{"compound": "Na2PtH6", "space_group": "P-31m", "method": "r2SCAN", "unit cell volume [Å³]": 99.63, "number of formula units Z": 1}
{"compound": "LiSr2AgO4", "space_group": "P4/mmm", "method": "rVV10", "unit cell volume (Z = 1) [Å³]": 113.9, "volume per atom [Å³]": 14.23}
{"compound": "3C-GeC", "method": "MACE-MPA-0 (machine-learned potential)", "unit cell volume (Z = 4) [Å³]": 98.88}
{"compound": "Ba3Dy4O9", "space_group": "R32", "method": "r2SCAN", "unit cell volume (hexagonal axes, Z = 3) [Å³]": 817.0, "volume per atom [Å³]": 17.02}
{"compound": "Y2ZrP3", "space_group": "I4/mmm", "method": "r2SCAN", "unit cell volume (Z = 2) [Å³]": 254.6}
{"compound": "La3SeS2", "space_group": "P-3m1", "method": "r2SCAN", "unit cell volume (Z = 1) [Å³]": 158.9}
{"compound": "cubic perovskite YAlO3", "space_group": "Pm-3m", "method": "PBEsol", "unit cell volume [Å³]": 49.76, "number of formula units Z": 1}
{"compound": "Cd3OsO6", "space_group": "Ia-3", "method": "r2SCAN", "unit cell volume (Z = 8) [Å³]": 1060}
{"compound": "Ta2NbWSe6", "space_group": "R3", "method": "PET-OMAD-S (machine-learned potential)", "unit cell volume (hexagonal axes, Z = 3) [Å³]": 586.4}
{"compound": "InBPSb", "space_group": "Pmm2", "method": "HSE12s", "unit cell volume [Å³]": 169.9, "number of formula units Z": 2}
{"compound": "NbWSe2Te2", "space_group": "P3m1", "method": "PBE+D3(BJ)", "unit cell volume [Å³]": 270.5, "number of formula units Z": 2}
{"compound": "Hf3CuSi3", "space_group": "C2/m", "method": "r2SCAN", "unit cell volume [Å³]": 450.8, "number of formula units Z": 4, "volume per atom [Å³]": 16.10}
{"compound": "In3Ga4SbAs6", "space_group": "Cm", "method": "N12", "unit cell volume [Å³]": 717.6, "number of formula units Z": 2}
{"compound": "LiNbCo2", "space_group": "I4/mmm", "method": "r2SCAN", "unit cell volume (Z = 2) [Å³]": 101.6, "volume per atom [Å³]": 12.70}
{"compound": "Ba2Au5BiSb2", "space_group": "P-4m2", "method": "PBEsol", "unit cell volume (10 atoms) [Å³]": 268.5, "volume per atom [Å³]": 26.85}
{"compound": "ordered MgTe0.5Se0.5", "space_group": "P-4m2", "method": "PBEsol", "unit cell volume [Å³]": 118.3, "number of atoms in the cell": 4}